We ran r2SCAN on C14 MgIr2 and found that its magnetic moment is 0.00 μB/formula unit.
We ran HSE06 on AuAlO2 in R-3m and found that its magnetic moment per formula unit is 0.00 μB.
We ran r2SCAN on URhSi2 in Pnma, orthorhombic and found that its total spin moment per formula unit is 0.00 μB.
When La5HgTe4 in I4/m is calculated with r2SCAN+rVV10, the net moment per formula unit is 0.00 μB.
We ran r2SCAN+rVV10 on Sn2P2Se6 in R-3, rhombohedral and found that its net magnetisation per formula unit is 0.00 μB.
We ran r2SCAN+rVV10 on LuAu3Te3 in R-3c, rhombohedral and found that its net moment per formula unit is 0.00 μB.
We ran optB88-vdW on NaIrF6 in R-3 (remark: other calculations of this phase find no net moment) and found that its net moment per formula unit is 2.0 μB.
We ran PBE on CsNi2Si2 in I4/mmm, tetragonal and found that its total spin moment is 0.00 μB/formula unit.